{"compound": "3R-MoTe2", "space_group": "R3m", "method": "r2SCAN+rVV10", "cell volume (hexagonal axes) [Å³]": 232.4, "number of atoms in the cell": 9}
{"compound": "tantalum tungsten sulfide (TaWS4)", "space_group": "P-6m2", "method": "DFT (LDA)", "cell volume [Å³]": 105.9, "number of atoms in the cell": 6, "volume per atom [Å³]": 17.65}
{"compound": "CsCl-type CsI", "method": "SCAN", "cell volume (Z = 1) [Å³]": 96.64}
{"compound": "BaZn2O3", "space_group": "Pna21", "method": "DFT-r2SCAN", "cell volume (24 atoms) [Å³]": 354.5, "volume per atom [Å³]": 14.77}
{"compound": "L12 HfAl3", "method": "DFT-PBE", "cell volume (4 atoms) [Å³]": 68.63}
{"compound": "CaLiBi intermetallic", "space_group": "P4/nmm", "method": "DFT-PBEsol", "cell volume [Å³]": 154.7, "number of formula units Z": 2}
{"compound": "cadmium zinc sulfide (CdZnS2)", "space_group": "R3m", "method": "DFT-PBE", "cell volume (hexagonal axes) [Å³]": 275.4, "number of formula units Z": 3}
{"compound": "V5Ir intermetallic", "space_group": "Cmmm", "method": "SevenNet-0 (machine-learned potential)", "cell volume (Z = 2) [Å³]": 163.1}
{"compound": "Cs3Ca8Ni8Ru16Si8P16", "space_group": "Immm", "method": "DFT-r2SCAN", "cell volume [Å³]": 2170, "number of atoms in the cell": 118}
{"compound": "Ni5Pt3 intermetallic", "space_group": "I-4m2", "method": "EAM (force field)", "cell volume (16 atoms) [Å³]": 192.3}
{"compound": "Ra2CuHg", "space_group": "Amm2", "method": "DFT-r2SCAN", "cell volume [Å³]": 310.6, "number of formula units Z": 2}
{"compound": "YInGaAlN4", "space_group": "Pm", "method": "DFT (LDA)", "cell volume [Å³]": 105.2, "number of formula units Z": 1}
{"compound": "ZnCdIn2Al2O8", "space_group": "Imm2", "method": "DFT-PBE", "cell volume (28 atoms) [Å³]": 337.9}
{"compound": "BiTaO4", "space_group": "Cmc21", "method": "DFT-PBE", "cell volume (Z = 4) [Å³]": 348.8}
{"compound": "LaScAl2O6", "space_group": "I-42m", "method": "MACE-MPA-0 (machine-learned potential)", "cell volume (Z = 2) [Å³]": 209.0}
{"compound": "magnesium cadmium zinc oxide (MgCdZn2O4)", "space_group": "I-42m", "method": "SevenNet-0 (machine-learned potential)", "cell volume [Å³]": 215.0, "number of formula units Z": 2}